formula; symmetry; method; result
InAlPSb; Cm; PBEsol; "volume of the unit cell 431.1 Å³; number of formula units Z 4"
ZrTaSnSe6; P3m1; rVV10; cell volume (Z = 1) 227.7 Å³
Ta2NiB6; P6mm; r2SCAN; volume of the unit cell (9 atoms) 80.01 Å³
PtCu5; P-3m1; MEAM (force field); conventional cell volume (Z = 1) 75.67 Å³
KNbWO6; Cc; r2SCAN+rVV10; "volume of the conventional unit cell 561.2 Å³; number of atoms in the cell 36; volume per atom 15.59 Å³"
WMo; Cmmm; PBE; "unit-cell volume 63.77 Å³; number of formula units Z 2"
Li3ScTi2Se6; C2/m; r2SCAN; "unit cell volume (Z = 2) 471.4 Å³; volume per atom 19.64 Å³"
CoPd; R-3m; PBEsol; unit-cell volume (hexagonal axes, Z = 3) 76.34 Å³
Sr2As; I4/mmm; r2SCAN; volume of the unit cell (12 atoms) 392.6 Å³
Cs2WSe4; Fd-3m; r2SCAN; cell volume (Z = 8) 2318 Å³
La2PbTiO6; R-3; PBEsol; "cell volume (hexagonal axes) 441.9 Å³; number of formula units Z 3"
YNi4Ru; Cmmm; r2SCAN; "cell volume V 169.7 Å³; number of formula units Z 2"